r2SCAN run on Zr2Pd2InSb (I-42d) finished: maximum thickness-shear electromechanical coupling coefficient k² = 0.1 %, maximum effective transverse piezoelectric coefficient e_31,f = 0.10 C m⁻², largest piezoelectric energy harvesting (PEH) figure of merit = 0.05 GPa
r2SCAN run on Ba3Zn5In2O11 (F-43m) finished: maximum thickness-shear electromechanical coupling coefficient k² = 2.0 %, maximum effective transverse piezoelectric coefficient e_31,f = 0.41 C m⁻², largest piezoelectric energy harvesting (PEH) figure of merit = 1.3 GPa
r²SCAN+U and HSE06 run on KVO(PO4) (P2_12_12_1) finished: maximum thickness-shear electromechanical coupling coefficient k² = 0.9 %, maximum effective transverse piezoelectric coefficient e_31,f = 0.12 C m⁻², largest piezoelectric energy harvesting (PEH) figure of merit = 0.34 GPa
r²SCAN+U and HSE06 run on NiNbO4 (I4_1md) finished: maximum thickness-shear electromechanical coupling coefficient k² = 0.7 %, maximum effective transverse piezoelectric coefficient e_31,f = 0.49 C m⁻², largest piezoelectric energy harvesting (PEH) figure of merit = 0.86 GPa
r²SCAN+U and HSE06 run on FeTiSbO6 (P4_2nm) finished: maximum thickness-shear electromechanical coupling coefficient k² = 0.3 %, maximum effective transverse piezoelectric coefficient e_31,f = 0.39 C m⁻², largest piezoelectric energy harvesting (PEH) figure of merit = 0.72 GPa
r²SCAN+rVV10 and r²SCAN run on ZnIn2Te2Se2 (P1) finished: maximum thickness-shear electromechanical coupling coefficient k² = 1.5 %, maximum effective transverse piezoelectric coefficient e_31,f = 0.19 C m⁻², largest piezoelectric energy harvesting (PEH) figure of merit = 0.36 GPa
r2SCAN run on Sb2O(SO4)2 (P4_12_12) finished: maximum thickness-shear electromechanical coupling coefficient k² = 0.9 %, maximum effective transverse piezoelectric coefficient e_31,f = 0.29 C m⁻², largest piezoelectric energy harvesting (PEH) figure of merit = 0.36 GPa
r2SCAN run on Cu2SiSe3 (Cc) finished: maximum thickness-shear electromechanical coupling coefficient k² = 0.3 %, maximum effective transverse piezoelectric coefficient e_31,f = 0.14 C m⁻², largest piezoelectric energy harvesting (PEH) figure of merit = 0.2 GPa